{"compound": "Heusler Co2MnGa", "space_group": "Fm-3m", "method": "DFT-PBEsol", "cell volume [Å³]": 178.7, "number of formula units Z": 4, "volume per atom [Å³]": 11.17}
{"compound": "CaCdB2O5", "space_group": "P21/c, monoclinic", "method": "r2SCANh", "cell volume (36 atoms) [Å³]": 425.5, "volume per atom [Å³]": 11.82}
{"compound": "Al4AsSb3", "space_group": "Pmm2, orthorhombic", "method": "optB88-vdW", "cell volume [Å³]": 226.7, "number of formula units Z": 1}
{"compound": "Zr2TiMo9", "space_group": "Immm, orthorhombic", "method": "DFT-r2SCAN", "cell volume [Å³]": 395.8, "number of atoms in the cell": 24}
{"compound": "Cu2ZnGeTe4", "space_group": "C2, monoclinic", "method": "SG4", "cell volume [Å³]": 424.0, "number of atoms in the cell": 16, "volume per atom [Å³]": 26.50}
{"compound": "Nb3Au2TlC2", "space_group": "P3m1, trigonal", "method": "r2SCAN+rVV10", "cell volume [Å³]": 123.1, "number of atoms in the cell": 8}
{"compound": "ScMoC2", "space_group": "P63/mmc, hexagonal", "method": "DFT-r2SCAN", "cell volume [Å³]": 88.64, "number of atoms in the cell": 8}
{"compound": "Bi3TcO7", "space_group": "P21, monoclinic", "method": "DFT-r2SCAN", "cell volume (Z = 2) [Å³]": 316.6}
{"compound": "ZIS (ZnIn2S4)", "space_group": "P-42m, tetragonal", "method": "DFT-PBEsol", "cell volume [Å³]": 163.6, "number of atoms in the cell": 7}
{"compound": "Ta7Fe9Sb8", "space_group": "P-42m", "method": "DFT-r2SCAN", "cell volume [Å³]": 412.1, "number of formula units Z": 1}
{"compound": "KInSn2S6", "space_group": "Cmcm", "method": "r2SCAN+rVV10", "cell volume (Z = 4) [Å³]": 1103}
{"compound": "Ti13Ni2", "space_group": "P-1, triclinic", "method": "DFT-PBEsol", "cell volume (15 atoms) [Å³]": 234.9}
{"compound": "Sr2TiMoO6", "space_group": "I4/m", "method": "vdW-DF2", "cell volume (20 atoms) [Å³]": 263.2, "volume per atom [Å³]": 13.16}
{"compound": "RaSnS2", "space_group": "P-1", "method": "r2SCAN+rVV10", "cell volume [Å³]": 239.7, "number of atoms in the cell": 8}
{"compound": "Nb3Mo3AlSn", "space_group": "R3", "method": "DFT-r2SCAN", "cell volume (hexagonal axes, 24 atoms) [Å³]": 405.2}
{"compound": "Nb4Mo3Pt", "space_group": "Pmmm, orthorhombic", "method": "DFT-r2SCAN", "cell volume [Å³]": 133.5, "number of atoms in the cell": 8, "volume per atom [Å³]": 16.69}